Within r2SCAN, Sc2Ni2In [Immm] is found to have a total spin moment per formula unit of 0.00 μB.
CsMoO2F3 [Imma] was studied in r²SCAN+rVV10, where its M_tot equals 0.00 μB per formula unit.
Mg3MnN2O [P4/mmm] was studied in TM (remark: another spin order may be lower), where its total spin moment per formula unit equals 2.96 μB.
Within HSE06, EuIn2O4I [P4/mmm] (remark: another spin order may be lower) is found to have a total magnetic moment of 6.0 μB per formula unit.